Simulation summary

HfNi6Zn in P-6m2 by OFR2 (remark: another spin order may be lower) -> net magnetic moment 0.61 μB/formula unit
AlVMoO7 in P-1 by DFT (r2SCAN) -> total spin moment 0.00 μB per formula unit
RhAgH2 in R-3m by DFT (r2SCAN) -> total magnetic moment 0.00 μB per formula unit
Ba2HfO4 in I4/mmm by PBE0 -> total magnetization per formula unit 0.00 μ_B